DFT results

compound & symmetry & theory & result \\
\hline
ordered Mg0.8Zn0.2O & C2/m, monoclinic & r2SCAN meta-GGA & NN Mg–O separation 2.09 angstrom; NN Zn–O separation 2.13 angstrom \\
CaLaN & P3m1 & r2SCAN+rVV10 & NN Ca–N separation 2.29 angstrom; NN La–N separation 2.39 angstrom \\
CaZnAs & C2/m, monoclinic & r2SCAN meta-GGA & NN Zn–As separation 2.55 angstrom; NN Ca–As separation 2.89 angstrom \\
Na4Ni(P2O7)F2 & Imma, orthorhombic & r2SCAN+U & NN P–O separation 1.51 angstrom; NN Ni–F separation 1.98 angstrom; NN Na–F separation 2.11 angstrom; NN Na–O separation 2.30 angstrom \\
Cs2CaZn2S4 & C2/m, monoclinic & r2SCAN+rVV10 & NN Zn–S separation 2.27 angstrom; NN Ca–S separation 2.80 angstrom; NN Cs–S separation 3.48 angstrom \\
C16H12N2O2 & P-1 & r2SCAN+rVV10 & NN C–H separation 1.08 angstrom; NN C–O separation 1.24 angstrom; C–C nearest-neighbor distance 1.36 angstrom; NN C–N separation 1.37 angstrom \\
NaYSi2O6 & C2/c & r2SCAN meta-GGA & NN Si–O separation 1.59 angstrom; NN Y–O separation 2.23 angstrom; NN Na–O separation 2.39 angstrom \\
ScPSe2S2 & P-1 & r2SCAN+rVV10 & NN P–S separation 2.01 angstrom; NN P–Se separation 2.21 angstrom; NN Sc–S separation 2.56 angstrom \\
Dy2Co2Al & Immm, orthorhombic & r2SCAN meta-GGA & Co–Co nearest-neighbor distance 2.27 angstrom; NN Co–Al separation 2.56 angstrom; NN Dy–Co separation 2.92 angstrom \\
SrMg4Cu & Pmma, orthorhombic & r2SCAN meta-GGA & NN Mg–Cu separation 2.64 angstrom; NN Sr–Cu separation 3.18 angstrom \\
La3AgGa2 & P4/mmm, tetragonal & r2SCAN meta-GGA & NN La–Ga separation 3.20 angstrom; NN La–Ag separation 3.33 angstrom \\
VCrIr3 & P-1, triclinic & r2SCAN meta-GGA & NN V–Ir separation 2.57 angstrom; NN Cr–Ir separation 2.59 angstrom \\